First-principles data

According to r²SCAN+SOC, Mo2PtB2 (space group Immm) (on the lattice of Mo2CoB2) has an electronic DOS in a window of about ±0.2 eV centered on the Fermi energy of 0.361 states/eV per atom.
At the WC level, YPdGa (space group P-62m) (-2.4% biaxial strain in the (0001) plane) (remark: doubtful) shows an electronic DOS in a window of about ±0.2 eV centered on the Fermi energy of 0.693 states/eV per atom.
According to r2SCAN, Mo5Al2 (space group R-3m) (on the lattice of Fe5Al2) has an electronic DOS in a window of about ±0.2 eV centered on the Fermi energy of 0.461 states/eV per atom.
At the r2SCAN level, InGa2BSb4 (space group Pm) (+3% biaxial strain in the (001) plane) (remark: doubtful: the average over energy may be far from the value at the Fermi level itself, and can even change the other way) shows an electronic DOS in a window of about ±0.2 eV centered on the Fermi energy of 0.059 states/eV per atom.